{"formula": "HfO2", "sg": "Pca21", "case": "F on O's site next to a vacancy of Hf", "xc": "PBE0", "remark": "the host may rearrange around F_O–v_Hf(0); F_O–v_Hf can rearrange into a lower defect; the host may rearrange around v_Hf(-1); v_Hf can rearrange into a lower defect", "binding energy of the complex for F_O^{+} + Vac_Hf^{-} → (F_O-Vac_Hf)^{0} (positive means attraction) [eV]": 1.04}
{"formula": "hexagonal BN", "case": "Mg–Be defect pair (Mg_B–Be_B)", "xc": "HSE06", "remark": "Be_B–Mg_B(0) has rearranged away from the named sites", "binding energy of the complex for neutral defects (positive means attraction) [eV]": 1.71}
{"formula": "alpha-quartz GeO2", "case": "F–F defect pair (F_O–F_O)", "xc": "PBE0", "binding energy of the complex for F_O^{+} + F_O^{+} → (F_O-F_O)^{2+} (positive means attraction) [eV]": -0.36, "binding energy of the complex for F_O^{-} + F_O^{+} → (F_O-F_O)^{0} (positive means attraction) [eV]": 1.86, "binding energy of the complex for F_O^{-} + F_O^{-} → (F_O-F_O)^{2-} (positive means attraction) [eV]": -0.38}
{"formula": "Ge", "case": "Si–In defect pair (Si_Ge–In_Ge)", "xc": "HSE06", "binding energy of the complex for In_Ge^{-} + Si_Ge^{0} → (In_Ge-Si_Ge)^{-} (positive means attraction) [eV]": -0.02}
{"formula": "diamond cubic Si", "sg": "Fd-3m", "case": "Au on Si's site next to Sb on Si's site", "xc": "HSE06", "binding energy of the complex for Au_Si^{0} + Sb_Si^{+} → (Au_Si-Sb_Si)^{+} (positive means attraction) [eV]": 0.24, "binding energy of the complex for Au_Si^{-} + Sb_Si^{+} → (Au_Si-Sb_Si)^{0} (positive means attraction) [eV]": 0.62, "binding energy of the complex for Au_Si^{-} + Sb_Si^{+} + e⁻ → (Au_Si-Sb_Si)^{-} (positive means attraction) [eV]": 0.99}
{"formula": "baddeleyite (ZrO2)", "case": "Sr–Al defect pair (Sr_Zr–Al_Zr)", "xc": "HSE06", "remark": "the host may rearrange around Al_Zr–Sr_Zr(-1); the host may rearrange around Sr_Zr(0)", "binding energy of the complex for Al_Zr^{-} + Sr_Zr^{0} → (Al_Zr-Sr_Zr)^{-} (positive means attraction) [eV]": 1.65}
{"formula": "Si2N2O", "sg": "Cmc21", "case": "Al on Si's site next to O on N's site", "xc": "r2SCAN", "remark": "the host may rearrange around Al_Si–O_N(-2)", "binding energy of the complex for Al_Si^{-} + O_N^{-} → (Al_Si-O_N)^{2-} (positive means attraction) [eV]": -0.30}
{"formula": "zinc-blende SiGe", "sg": "F-43m, #216", "case": "vacancy–P defect pair (Vac_Si–P_Ge), chemically ordered alloy", "xc": "r2SCAN", "binding energy of the complex for P_Ge^{+} + Vac_Si^{0} → (P_Ge-Vac_Si)^{+} (positive means attraction) [eV]": 0.78, "binding energy of the complex for P_Ge^{+} + Vac_Si^{-} → (P_Ge-Vac_Si)^{0} (positive means attraction) [eV]": 1.01, "binding energy of the complex for P_Ge^{+} + Vac_Si^{2-} → (P_Ge-Vac_Si)^{-} (positive means attraction) [eV]": 1.37, "binding energy of the complex for P_Ge^{+} + Vac_Si^{3-} → (P_Ge-Vac_Si)^{2-} (positive means attraction) [eV]": 1.58}
{"formula": "4H-SiC", "sg": "P6_3mc, #186", "case": "vanadium substituting for Si next to a Si-on-C antisite", "xc": "r2SCAN", "binding energy of the complex for Si_C^{+} + V_Si^{+} → (Si_C-V_Si)^{2+} (positive means attraction) [eV]": 0.90, "binding energy of the complex for Si_C^{0} + V_Si^{+} → (Si_C-V_Si)^{+} (positive means attraction) [eV]": 1.01, "binding energy of the complex for Si_C^{0} + V_Si^{0} → (Si_C-V_Si)^{0} (positive means attraction) [eV]": 0.81, "binding energy of the complex for Si_C^{0} + V_Si^{-} → (Si_C-V_Si)^{-} (positive means attraction) [eV]": 0.66}
{"formula": "AlN", "case": "Ge–Ge defect pair (Ge_Al–Ge_Al)", "xc": "r2SCAN", "remark": "the host may rearrange around Ge_Al–Ge_Al(-2)", "binding energy of the complex for Ge_Al^{-} + Ge_Al^{-} → (Ge_Al-Ge_Al)^{2-} (positive means attraction) [eV]": 0.07}
{"formula": "low quartz (SiO2)", "case": "vacancy–P defect pair (Vac_O–P_Si)", "xc": "r2SCAN", "binding energy of the complex for P_Si^{+} + Vac_O^{0} → (P_Si-Vac_O)^{+} (positive means attraction) [eV]": 0.59, "binding energy of the complex for P_Si^{0} + Vac_O^{0} → (P_Si-Vac_O)^{0} (positive means attraction) [eV]": 1.43}
{"formula": "InGaZnO4", "sg": "P2/m", "case": "Ga on Zn's site next to W on In's site, an ordered alloy", "xc": "HSE06", "remark": "Ga_Zn–W_In(+4) may not be converged; W_In(+3) may not be converged", "binding energy of the complex for Ga_Zn^{+} + W_In^{3+} → (Ga_Zn-W_In)^{4+} (positive means attraction) [eV]": -0.73}